DFT results

formula  space group  theory  result
In  I4/mmm  DFT-r2SCAN  cell volume V (2 atoms) 52.05 Å³
Cu$_2$STe  P3m1, #156  DFT-r2SCAN  conventional cell volume 165.2 Å³; number of formula units Z 2; volume per atom 20.65 Å³
boron monoselenide  Fmm2, #42  rev-vdW-DF2  unit cell volume (16 atoms) 263.6 Å³
U2Pd2Sn  P4/mbm  DFT-PBEsol  conventional cell volume 210.6 Å³; number of atoms in the cell 10
SnMoO$_4$ (tin molybdenum oxide)  Pmn2$_1$, #31  r2SCAN+U  cell volume V (Z = 2) 142.1 Å³
Cs4BaCl6  R-3c  r2SCAN+rVV10  unit cell volume (hexagonal axes) 2544 Å³; number of atoms in the cell 66; volume per atom 38.54 Å³
Pb$_{31}$MnSe$_{32}$ (lead manganese selenide)  Pm-3m, #221  r2SCAN+rVV10  unit cell volume (Z = 1) 1835 Å³; volume per atom 28.67 Å³
La$_3$YO$_6$ (lanthanum yttrium oxide)  Pm, #6  SevenNet-0 (machine-learned potential)  unit cell volume 159.7 Å³; number of formula units Z 1; volume per atom 15.97 Å³
MoSi2-type FeAl2  I4/mmm  DFT-r2SCAN  cell volume (Z = 2) 75.90 Å³
CaSrHf$_2$O$_6$ (calcium strontium hafnium oxide)  Pmm2, #25  MACE-MPA-0 (machine-learned potential)  conventional cell volume 141.9 Å³; number of formula units Z 1
Co6AgNi  P-6m2  MACE-MPA-0 (machine-learned potential)  unit cell volume 94.50 Å³; number of formula units Z 1
LaPtTe (lanthanum platinum telluride)  P-6m2, #187  DFT-PBEsol  unit cell volume (Z = 1) 73.46 Å³; volume per atom 24.49 Å³
Ga2AlSbAs2  P3m1  DFT-PBE  cell volume (Z = 1) 154.2 Å³
Rb4Cu2Sb3Te8  P-3m1  DFT-r2SCAN  unit cell volume 589.9 Å³; number of formula units Z 1
YInI$_6$ (yttrium indium iodide)  C2, #5  r2SCAN+rVV10  cell volume V 655.2 Å³; number of atoms in the cell 16
HfSSe  P2, #3  DFT (LDA)  unit cell volume 81.55 Å³; number of formula units Z 1
Ni$_5$S$_8$ (nickel sulfide)  R-3m, #166  r2SCAN+rVV10  unit cell volume (hexagonal axes, Z = 3) 593.2 Å³
CuAu-type NbIr  -  vdW-DF3-opt2  volume of the unit cell 31.58 Å³; number of atoms in the cell 2
BiNbCl8  C2/m  PBE+D3(BJ)  unit cell volume (Z = 2) 553.7 Å³; volume per atom 27.68 Å³
SrBaTi2O6  P4/mmm  r2SCAN+D3(BJ)  unit-cell volume (10 atoms) 122.2 Å³; volume per atom 12.22 Å³
Al$_9$Sb$_7$Te$_3$  Imm2, #44  r2SCAN+rVV10  cell volume 2367 Å³; number of formula units Z 4; volume per atom 31.15 Å³
Sc-Rh-Ni-Zn compound Sc$_4$RhNi$_2$Zn  R-3m, #166  SevenNet-0 (machine-learned potential)  unit cell volume (hexagonal axes, Z = 3) 406.5 Å³
rock-salt SnS  Fm-3m  DFT-PBE  unit cell volume (8 atoms) 198.6 Å³
InPaO$_4$ (indium protactinium oxide)  I4$_1$/amd, #141  r2SCAN+rVV10  cell volume V 295.4 Å³; number of formula units Z 4; volume per atom 12.31 Å³